Simulation summary

Al₉Rh₃Y₂ (C2/c); r²SCAN; density of electronic states at εF 0.33 per eV per atom
SnPd₄Si (Pnma); r²SCAN; density of electronic states at εF 0.20 per eV per atom
Pd₃Ba (R-3m); r²SCAN; density of electronic states at εF 0.78 per eV per atom
IrHfSc (Pnma); r²SCAN; density of electronic states at εF 0.88 per eV per atom
Ga₂Pt₅Sr (Immm); r²SCAN; density of electronic states at εF 0.31 per eV per atom
LaFe2Al9 (P6/mmm); r²SCAN; density of electronic states at εF 0.32 per eV per atom